Simulation summary

Q: What does r2SCAN+rVV10 give for a cubic LiCl (100)/rhombohedral BaSiF$_{6}$ (10$\bar{1}$0) stack?
A: The work of separation is 0.292 J/m², the shortest distance across is 1.91 Å and the interface dipole is -0.228 eV.

Task: estimate the r2SCAN result for a neutral vacancy on the copper sublattice in BaCu$_{3}$O$_{4}$ [Cmmm, #65] (Cu-rich chemical potential, lattice site 2c, frac. coords. [0.5, 0, 0.5]).
Answer: formation energy 1.15 eV

Task: estimate the r2SCAN result for Cs$_{3}$Ba$_{2}$CeO$_{6}$ [C2/m, #12].
Answer: magnetic moment 0.08 μB/atom

Q: What does r2SCAN give for HfNi$_{12}$Ga$_{3}$ [P4/mmm, #123]?
A: The resistivity times mean free path along worst axis is 35.3 ×10⁻¹⁶ Ω m² and the spin polarisation of current is 11 %.

Q: What does r2SCAN give for InGa$_{3}$PNAs$_{2}$ [Pm, #6] (2/2 superlattice)?
A: The density is 5.356 g/cm³, the mean distance to the nearest neighbour is 2.246 Å, the lattice constant a is 7.723 Å, the lattice constant b is 3.855 Å, the lattice constant c is 10.81 Å and the β of the conventional cell is 90.15 °.

Task: estimate the r2SCAN+rVV10 result for Y$_{4}$SnTe$_{2}$Se [P2/m, #10].
Answer: bulk modulus 67 GPa

Task: estimate the r2SCAN+rVV10 shifted to the HSE06 gap result for C$_{16}$H$_{12}$N$_{4}$O$_{4}$Zn [C2/c, #15].
Answer: refractive index at 589 nm (at 15° from c) 1.63, refractive index at 589 nm (along b) 1.84 and refractive index at 589 nm (at 19° from a) 1.95

Task: estimate the r2SCAN result for CrPd$_{4}$Pt$_{3}$ [Immm, #71].
Answer: shear modulus 65.9 GPa, Young's modulus 179 GPa, Poisson ratio 0.36, density 14.8 g/cm³, hydrostatic bulk modulus 208 GPa and universal anisotropy index 0.60

Task: estimate the r2SCAN result for ScHf$_{3}$Ge$_{4}$ [Pm, #6].
Answer: elastic constant (C44) 120 GPa, elastic constant (C55) 66.0 GPa, elastic constant (C66) 28.3 GPa, elastic constant (C15) 2.8 GPa, elastic constant (C25) -0.6 GPa and elastic constant (C35) 2.4 GPa

Task: estimate the r2SCAN result for full-Heusler Co$_{2}$ZrGa.
Answer: mean Bader charge (Co) -0.65 e, mean Bader charge (Zr) 1.44 e and mean Bader charge (Ga) -0.14 e

Task: estimate the r2SCAN with HSE06 band edges result for a vacancy on the oxygen sublattice in La$_{2}$As$_{4}$O$_{9}$ [P$\bar{1}$, #2] (2i position, fractional coordinates 0.15, 0.6, 0.64) (remark: further charges may be stable).
Answer: zero phonon line (electron capture at charge +2) 2.47 eV and classical barrier to nonradiative capture (electron capture at charge +2) 0.06 eV

Task: estimate the r2SCAN+rVV10 with HSE06 band edges result for the cubic C (111)/rock-salt MgO (100) heterojunction.
Answer: valence offset (film less substrate) 2.06 eV and conduction offset (film less substrate) 0.671 eV